Simulation summary

Ti2V2Si3Ge (space group Pm) by r²SCAN => volume of the conventional unit cell 113.8 Å³, number of formula units Z 1
SrPd4F12 (space group Im-3) by r²SCAN => volume of the conventional unit cell 526.0 Å³, number of atoms in the cell 34
NbVC (space group P2_1/m) by SevenNet-0 (machine-learned potential) => volume of the conventional unit cell (6 atoms) 77.48 Å³
full-Heusler Ni2NbGa by PBE0 => volume of the conventional unit cell 208.0 Å³, number of atoms in the cell 16
Al3NPAs (space group Imm2) by GGA-PBEsol => volume of the conventional unit cell 204.6 Å³, number of formula units Z 2
Ti5NiN (space group P4/nmm) by r²SCAN => volume of the conventional unit cell 195.0 Å³, number of atoms in the cell 14
GeBiSbS4 (space group I-4m2) by SevenNet-l3i5 (machine-learned potential) => volume of the conventional unit cell 341.3 Å³, number of formula units Z 2
Cu2CoBr4 (space group I-42m) by SevenNet-0 (machine-learned potential) => volume of the conventional unit cell (14 atoms) 365.7 Å³